Calculated properties

crystal  space group  case  method  electronic specific heat coefficient [mJ/(mol K²)]
Ru2IrO6  P-3m1  +1.6% biaxial strain in the (0001) plane, other dimensions held  PBEsol+DMFT  10.035